First-principles data

IrZr2 (space group I4/mcm, #140), (101)-oriented surface by r²SCAN -> surface formation energy 1.9 J/m²
Ni2La6Ge (space group Immm, #71) by r²SCAN -> D(E_F) 0.89 per eV per atom
NpK3O4 (space group P2/c, #13) by r²SCAN (remark: without LO-TO splitting) -> highest optical phonon frequency at Γ 620 1/cm
Zn2SiO4-V (space group Imma), -3% biaxial strain in the (001) plane by HSE -> calculated minimum vertical band gap 4.473 eV, E(ε) − E(0) 18.28 meV atom⁻¹, average in-plane stress (σ_xx + σ_yy)/2 (tensile > 0) -10.14 GPa; vs measured: unstrained Zn2SiO4 (willemite, R-3): band gap = 5.4 eV
InRh5Ca2As2 (space group P4/mbm, #127) by r²SCAN -> calcium electric field gradient (V_zz) -1.40 ×10²¹ V/m², EFG asymmetry (Ca) 0.57, magnitude of the Ca quadrupole coupling constant 1.38 MHz, highest Ca NQR frequency 0.286 MHz, indium electric field gradient (V_zz) 1.78 ×10²¹ V/m², EFG asymmetry (In) 0.00
Al3NiPtCo (space group P4/mmm, #123), point defect Ag_Pt, 1 in every 8 substituted by r2SCAN+rVV10 -> mean density of states in a window of roughly ±0.4 eV centred on E_F 0.415 states/eV per atom
Ga4SnO7 (space group Pmn21), Sb on Sn's site, in the growth that favours it most by r2SCAN with HSE06 band edges (remark: further charges may be stable) -> formation energy with the Fermi level at midgap 0.99 eV
C11H14N2OS (space group P-1) by r2SCAN with spin–orbit coupling -> hole-band spin splitting 0.00 meV, VB spin-splitting coefficient α 0.00 eV Å, spin splitting of the conduction band 0.00 meV, linear spin-splitting coefficient of the conduction band 0.00 eV Å